First-principles data

With r2SCAN, we obtain for Sc1 Zn2 (space group #194) a hull distance of 18 meV atom⁻¹, an E_coh per atom of 2.71 eV per atom, a Fermi-level density of states of 0.75 per eV per atom, a bare Sommerfeld coefficient of 5.34 mJ/(mol K²) and a density ρ of 5.89 g/cc.
With PBEsol+DMFT, we obtain for the (10-10) facet of Co3 Fe1 Y2 (space group #194) (film thickness 8.8 Å) an electronic heat capacity coefficient of 73.32 mJ/(mol K²).
Calculations on Ga1 Ni1 V1 (space group #216) (element: Ni) with r2SCAN, harmonic, at constant volume yield a harmonic phonon specific heat Cph at 298 K using the r2SCAN functional of 67.5 J/(mol K).
Calculations on Fe1 Ti1 (space group #166) with PET-OMAD-S (machine-learned potential) yield an average linear thermal expansion coefficient at 300 K of 9.084 ppm/°C, a Grüneisen parameter at 300 K of 1.680, an isobaric heat capacity Cp at T = 300 K of 45.62 J/(mol K) and a third-law entropy at 298.15 K of 49.86 J/(mol K). Experiment gives Fe1 Ti1 (Pm-3m) a heat capacity of 46.75 J/(mol K) (298 K) and a standard entropy of 52.72 J/(mol K) (298 K).
Calculations on Co1 Ga1 Ge1 (space group #216) with r2SCAN yield a hull distance of 77 meV atom⁻¹, an E_coh per atom of 3.87 eV per atom, a Fermi-level density of states of 0.61 per eV per atom, a bare Sommerfeld coefficient of 4.35 mJ/(mol K²) and a density ρ of 7.67 g/cc.
Calculations on TaNiRhZn (space group I-4m2) with r2SCAN yield a hull distance of 33 meV atom⁻¹, an E_coh per atom of 5.31 eV per atom, a Fermi-level density of states of 0.16 per eV per atom, a bare Sommerfeld coefficient of 1.48 mJ/(mol K²), a density ρ of 12.39 g/cc and a DFT+SOC formation energy of -0.437 eV per atom.
Calculations on Al5 V1 (space group #182) with r2SCAN yield a hull distance of 50 meV atom⁻¹, an E_coh per atom of 3.95 eV per atom, a Fermi-level density of states of 0.47 per eV per atom, a bare Sommerfeld coefficient of 6.60 mJ/(mol K²) and a density ρ of 3.41 g/cc.
With r2SCAN, we obtain for HfNiZn5 (space group P4/mmm) a hull distance of 37 meV atom⁻¹, an E_coh per atom of 2.84 eV per atom, a Fermi-level density of states of 0.35 per eV per atom, a bare Sommerfeld coefficient of 5.81 mJ/(mol K²), a density ρ of 8.74 g/cc and a DFT+SOC formation energy of -0.210 eV per atom.
With r2SCAN, we obtain for Ni3 Y2 Zn1 (space group #194) a hull distance of 44 meV atom⁻¹, an E_coh per atom of 4.32 eV per atom, a Fermi-level density of states of 0.55 per eV per atom, a bare Sommerfeld coefficient of 7.86 mJ/(mol K²) and a density ρ of 7.30 g/cc.
With PBEsol+DMFT, we obtain for Ru3Co3Ni (space group I4mm) an electronic heat capacity coefficient of 42.049 mJ/(mol K²).
Calculations on Cr1 O6 Sc1 V2 (space group #1) with r2SCAN+U yield a heat capacity Cv at 50 K of 11 J/(mol K), a heat capacity Cv at 100 K of 53 J/(mol K), a heat capacity Cv at 200 K of 138 J/(mol K), a heat capacity Cv at 298 K of 185 J/(mol K), a heat capacity Cv at 600 K of 230 J/(mol K) and a heat capacity Cv at 1000 K of 242 J/(mol K).
With PBEsol+DMFT, we obtain for Co1 Nb1 (space group #51) an electronic heat capacity coefficient of 6.216 mJ/(mol K²).
Calculations on Hf3 Pd1 Rh2 (space group #65) with r2SCAN yield a hull distance of 76 meV atom⁻¹, an E_coh per atom of 6.46 eV per atom, a Fermi-level density of states of 0.86 per eV per atom, a bare Sommerfeld coefficient of 12.18 mJ/(mol K²), a density ρ of 13.39 g/cc and a DFT+SOC formation energy of -0.788 eV per atom.
Calculations on CrMnAl (space group I4mm) with r2SCAN yield a hull distance of 63 meV atom⁻¹, an E_coh per atom of 3.59 eV per atom, a Fermi-level density of states of 0.60 per eV per atom, a bare Sommerfeld coefficient of 4.23 mJ/(mol K²) and a density ρ of 5.28 g/cc.
With r2SCAN, harmonic, at constant volume, we obtain for HfVSi (space group P4/nmm) a harmonic phonon specific heat Cph at 298 K using the r2SCAN functional of 65.7 J/(mol K).
Calculations on P2 Pd3 S8 (space group #164) with r2SCAN+rVV10 yield a phonon entropy at 50 K of 44 J/(mol K), a phonon entropy at 100 K of 117 J/(mol K), a phonon entropy at 200 K of 251 J/(mol K), a phonon entropy at 298 K of 355 J/(mol K), a phonon entropy at 600 K of 562 J/(mol K) and a phonon entropy at 1000 K of 723 J/(mol K).
Calculations on As2 Pu1 Tc4 (space group #65) with r2SCAN yield a hull distance of 0.0 meV atom⁻¹, an E_coh per atom of 5.38 eV per atom, a Fermi-level density of states of 0.26 per eV per atom, a bare Sommerfeld coefficient of 4.34 mJ/(mol K²), a density ρ of 10.96 g/cc and a DFT+SOC formation energy of -0.508 eV per atom.
Calculations on O13 Se3 Zn4 (space group #219) with a learned potential, harmonic, at constant volume, without any electrons' part, on a structure that the potential relaxed and DFT didn't yield a constant-volume heat capacity CV at 298 K (MLIP, harmonic approximation) of 360 J/(mol K).
With r2SCAN+rVV10, we obtain for Nb2O5/SiO2-doped TiO2 glass (11.1 mol% Nb2O5 and 6.7 mol% SiO2) (remark: a learned potential made the glass) a vibrational entropy at 300 K of 2.08 k_B per atom and a ZPVE of 75.8 meV atom⁻¹.
With r2SCAN, we obtain for Cd1 S1 Se1 Zn1 (space group #156) a phonon entropy at 50 K of 22.4 J/(mol K), a phonon entropy at 100 K of 56.0 J/(mol K), a phonon entropy at 200 K of 109.2 J/(mol K), a phonon entropy at 298 K of 145.2 J/(mol K), a phonon entropy at 600 K of 212.8 J/(mol K) and a phonon entropy at 1000 K of 263.2 J/(mol K).
With r2SCAN+U, we obtain for Ga2 Mg1 Mn1 O6 (space group #146) a phonon entropy at 50 K of 4 J/(mol K), a phonon entropy at 100 K of 24 J/(mol K), a phonon entropy at 200 K of 87 J/(mol K), a phonon entropy at 298 K of 150 J/(mol K), a phonon entropy at 600 K of 295 J/(mol K) and a phonon entropy at 1000 K of 416 J/(mol K).
Calculations on Ag9 Ca3 Ga2 (space group #71) with r2SCAN yield a hull distance of 70 meV atom⁻¹, an E_coh per atom of 2.90 eV per atom, a Fermi-level density of states of 0.35 per eV per atom, a bare Sommerfeld coefficient of 11.6 mJ/(mol K²) and a density ρ of 6.95 g/cc.
With PBEsol, we obtain for YAu2 (space group I4/mmm) a softest optical mode frequency at q = 0 (negative if unstable) of 79.69 1/cm, an average linear thermal expansion coefficient at 300 K of 13.24 ppm/°C, a linear thermal expansivity normal to the c-axis at 300 K of 14.79 ppm/°C, a linear expansion coefficient α∥c at 300 K of 10.16 ppm/°C, a Grüneisen parameter at 300 K of 2.233 and an isobaric heat capacity Cp at T = 300 K of 75.72 J/(mol K).
With r2SCAN, we obtain for NiSb(s) a volume change vs. the unreacted elements of -18.71 %, an enthalpy of formation of -49.20 kJ/mol and an E_hull (compound itself excluded from the hull) of -17.42 kJ/mol.
With r2SCAN+U, we obtain for Mg2 O8 Ta2 V1 (space group #15) a phonon entropy at 50 K of 12 J/(mol K), a phonon entropy at 100 K of 49 J/(mol K), a phonon entropy at 200 K of 143 J/(mol K), a phonon entropy at 298 K of 229 J/(mol K), a phonon entropy at 600 K of 420 J/(mol K) and a phonon entropy at 1000 K of 577 J/(mol K).
Calculations on Ir1 Re1 Si4 (space group #64) with a learned potential, quasi-harmonic to first order, at constant pressure, on a structure that the potential relaxed and DFT didn't yield a Cp at 300 K (MLIP) of 129.0 J/(mol K).
With r2SCAN+rVV10, we obtain for Pt3 S16 Ta4 (space group #12) a hull distance of 38 meV atom⁻¹, an E_coh per atom of 5.19 eV per atom, a Fermi-level density of states of 0.10 per eV per atom, a bare Sommerfeld coefficient of 5.3 mJ/(mol K²), a density ρ of 6.80 g/cc and a DFT+SOC formation energy of -0.799 eV per atom.
With r2SCAN, we obtain for Pr2TiO5 (space group Pnma) a heat capacity Cv at 50 K of 25.6 J/(mol K), a heat capacity Cv at 100 K of 68.0 J/(mol K), a heat capacity Cv at 200 K of 128.0 J/(mol K), a heat capacity Cv at 298 K of 157.6 J/(mol K), a heat capacity Cv at 600 K of 186.4 J/(mol K) and a heat capacity Cv at 1000 K of 194.4 J/(mol K).
With r2SCAN, we obtain for HfCrAs2 (space group P-3m1) a hull distance of 0.0 meV atom⁻¹, an E_coh per atom of 4.68 eV per atom, a Fermi-level density of states of 0.35 per eV per atom, a bare Sommerfeld coefficient of 3.28 mJ/(mol K²), a density ρ of 8.54 g/cc and a DFT+SOC formation energy of -0.783 eV per atom.
Calculations on Al6 Cr1 Ti1 (space group #123) with PBEsol+DMFT yield an electronic heat capacity coefficient of 106.00 mJ/(mol K²).
Calculations on Ge2 La1 Mg6 (space group #123) with r2SCAN yield a hull distance of 32 meV atom⁻¹, an E_coh per atom of 2.78 eV per atom, a Fermi-level density of states of 0.28 per eV per atom, a bare Sommerfeld coefficient of 6.03 mJ/(mol K²) and a density ρ of 3.54 g/cc.
With r2SCAN, we obtain for Al1 Ca1 La1 Mg1 (space group #216) a hull distance of 45 meV atom⁻¹, an E_coh per atom of 3.07 eV per atom, a Fermi-level density of states of 0.41 per eV per atom, a bare Sommerfeld coefficient of 3.92 mJ/(mol K²) and a density ρ of 3.35 g/cc.